Calculated properties

Q: What does r²SCAN give for tetragonal Rh5Ru4 (No. 139)?
A: The absorption of a small sphere in water (400 to 700 nm) is 5.7 μm²/μm³ and the absorption of a small sphere in water (700 to 1350 nm) is 1.4 μm²/μm³.

Task: estimate the r2SCAN+rVV10 result for trigonal Ti2MnTe6 (No. 164).
Answer: quadrupole coupling size (Ti) 15.7 MHz and highest NQR line (Ti) 3.37 MHz

Q: What does r²SCAN give for rhombohedral In3Cu8Y (No. 160)?
A: The electrons per atom (filled shells, In 5p) is 2.6 and the band centre from the Fermi level (filled shells, In 5p) is -3.53 eV.

Task: estimate the r2SCAN+rVV10 result for monoclinic C2H10AlN (No. 14).
Answer: electron density of states mass 1.4 m_e, effective density of conduction states at 300 K 4.1e+19 per cm³, distance to the next conduction band 0.16 eV, hole mass 3.2 m_e, hole density of states mass 3.4 m_e and effective density of valence states at 300 K 1.6e+20 per cm³

Task: estimate the r²SCAN result for Ca2RhO3 (Immm).
Answer: field gradient Vzz (Ca) 1.58 ×10²¹ V/m², field gradient's asymmetry (Ca) 0.42, quadrupole coupling size (Ca) 1.56 MHz, highest NQR line (Ca) 0.327 MHz, field gradient Vzz (Rh) 4.69 ×10²¹ V/m² and field gradient's asymmetry (Rh) 0.92

Task: estimate the r²SCAN result for orthorhombic In3Zn2Ca2 (No. 63).
Answer: electrons per atom (filled shells, Zn 3d) 10, band centre from the Fermi level (filled shells, Zn 3d) -7.41 eV, electrons per atom (filled shells, In 5s) 1.4, band centre from the Fermi level (filled shells, In 5s) -5.66 eV, electrons per atom (filled shells, In 5p) 3.0 and band centre from the Fermi level (filled shells, In 5p) -2.07 eV

Q: What does r²SCAN give for orthorhombic Rh6WMg5 (No. 71)?
A: The interband ε2 (3 eV) is 17 and the interband ε2 (5 eV) is 7.3.

Task: estimate the r2SCAN+rVV10 result for Ca3Au2Sb2 (C2/m).
Answer: formation energy -0.9 eV per atom